Calculated properties

Crystal	Space group	Functional	Result
half-Heusler CuMgSn	-	DFT (r2SCAN)	wavenumber shift per unit pressure of the highest-lying mode 5.8 cm-1/GPa; Grüneisen constant of the highest-frequency vibration 1.84; lowest Grüneisen parameter among modes from 50 cm-1 upward 1.84; B 73 GPa
CoDySn<sub>2</sub>	No. 2	DFT (r2SCAN)	wavenumber shift per unit pressure of the highest-lying mode 3.5 cm-1/GPa; Grüneisen constant of the highest-frequency vibration 1.03; lowest Grüneisen parameter among modes from 50 cm-1 upward 0.7; B 77 GPa
LaSiBO5	P31	DFT (r2SCAN)	wavenumber shift per unit pressure of the highest-lying mode 4.0 cm-1/GPa; Grüneisen constant of the highest-frequency vibration 0.50; B 143 GPa
InY<sub>2</sub>	No. 194	DFT (r2SCAN)	wavenumber shift per unit pressure of the highest-lying mode 4.0 cm-1/GPa; Grüneisen constant of the highest-frequency vibration 1.30; lowest Grüneisen parameter among modes from 50 cm-1 upward 0.5; B 56 GPa
barium disulfide	No. 15	r2SCAN+rVV10	wavenumber shift per unit pressure of the highest-lying mode 2.8 cm-1/GPa; Grüneisen constant of the highest-frequency vibration 0.24; lowest Grüneisen parameter among modes from 50 cm-1 upward 0.23; B 40 GPa
SrAl2O4	P21	DFT (r2SCAN)	wavenumber shift per unit pressure of the highest-lying mode 5.3 cm-1/GPa; Grüneisen constant of the highest-frequency vibration 0.50; lowest Grüneisen parameter among modes from 50 cm-1 upward 0.16; B 85 GPa
orthorhombic silicon phosphide	No. 36	r2SCAN+rVV10	wavenumber shift per unit pressure of the highest-lying mode 4.0 cm-1/GPa; Grüneisen constant of the highest-frequency vibration 0.18; lowest Grüneisen parameter among modes from 50 cm-1 upward -0.2; B 24 GPa
CuFeF6	R-3	r2SCAN+U	wavenumber shift per unit pressure of the highest-lying mode 1.2 cm-1/GPa; Grüneisen constant of the highest-frequency vibration 0.06; lowest Grüneisen parameter among modes from 50 cm-1 upward -0.16; B 29 GPa
Mg<sub>8</sub>N<sub>6</sub>Zn	No. 193	DFT (r2SCAN)	wavenumber shift per unit pressure of the highest-lying mode 8.0 cm-1/GPa; Grüneisen constant of the highest-frequency vibration 1.43; lowest Grüneisen parameter among modes from 50 cm-1 upward -2.8; B 120 GPa
CaCuIn<sub>2</sub>	No. 63	DFT (r2SCAN)	wavenumber shift per unit pressure of the highest-lying mode 6.5 cm-1/GPa; Grüneisen constant of the highest-frequency vibration 2.00; lowest Grüneisen parameter among modes from 50 cm-1 upward 1.2; B 57 GPa
Ca<sub>2</sub>Ge<sub>2</sub>O<sub>10</sub>TiZr	No. 2	DFT (r2SCAN)	wavenumber shift per unit pressure of the highest-lying mode 5.3 cm-1/GPa; Grüneisen constant of the highest-frequency vibration 0.68; lowest Grüneisen parameter among modes from 50 cm-1 upward 0.01; B 112 GPa
K<sub>3</sub>O<sub>8</sub>P<sub>2</sub>Sm	No. 11	DFT (r2SCAN)	wavenumber shift per unit pressure of the highest-lying mode 5.9 cm-1/GPa; Grüneisen constant of the highest-frequency vibration 0.31; lowest Grüneisen parameter among modes from 50 cm-1 upward 0.1; B 58 GPa